| crystal | symmetry | theory | result |
|---|---|---|---|
| Y₂Fe₉Al₈ | R3̄m, #166 | DFT-r2SCAN | maximum local magnetic moment 2.66 μ_B; saturation magnetic polarisation Js 0.80 T; abs(P(EF)) 38 %; energy gain of the FM state over the most stable alternative spin configuration 50 meV per magnetic atom |
| CaSb₂Te₄ | R3̄m, #166 | r²SCAN+rVV10 | static relative permittivity 52.4 |